* Co4Ti3Zn (R-3m, no. 166): r²SCAN spin polarization P of the electric current (P < 0 for minority spin) 99 %, lowest plasma frequency ωp along any direction 3.25 eV, plasma frequency maximized over polarization directions 3.28 eV, resistivity–mean free path product 19.7 10⁻¹⁶ Ω m², minimum ρλ over the transport axes 19.5 10⁻¹⁶ Ω m², worst-axis ρλ product 20.1 10⁻¹⁶ Ω m²
* Mg3O6W (Pc, no. 7): r²SCAN+U, harmonic r2SCAN+U frequency of the lowest zone-center optical mode (imaginary reported as negative) 89 cm^-1, ω_max(Γ) (r2SCAN+U, no LO-TO splitting) 825 cm^-1, min ωph(q) over cell-doubling q (r2SCAN+U, < 0 if imaginary) 74 cm^-1, r2SCAN+U most negative phonon frequency (0 if no imaginary modes) 0 cm^-1, maximum phonon frequency ω_max calculated with r²SCAN+U 838 cm^-1, average phonon frequency (r2SCAN+U) 388 cm^-1
* Ni5Sc (Cmmm, no. 65): r²SCAN imaginary part of the interband dielectric function at 0.5 eV 76, imaginary part of the interband dielectric function at 0.75 eV 49, imaginary part of the interband dielectric function at 1 eV 44, imaginary part of the interband dielectric function at 1.25 eV 39, imaginary part of the interband dielectric function at 1.5 eV 31, imaginary part of the interband dielectric function at 2 eV 24
* Am2NO (R-3m, no. 166): r²SCAN bulk resistivity times mean free path along the axis where the product is largest 30.5 ×10⁻¹⁶ Ω m², degree of spin polarization of the current 98 %
* GaZr2Te4 (P2/m): r²SCAN+rVV10 bulk resistivity times mean free path along the axis where the product is largest 89.9 ×10⁻¹⁶ Ω m²
* CaMgSe2 (R-3m): vdW-DF-C09 computed lowest direct band-gap energy E_dir 2.807 eV
* barium tetragermanate-type BaO9Si4 (P321, no. 150): r²SCAN average electron effective mass 0.68 m₀
* SrRuO3 (SRO) (Cm, no. 8): r²SCAN (remark: has imaginary modes; may be too low, without LO-TO splitting) frequency of the highest phonon mode 673 cm^-1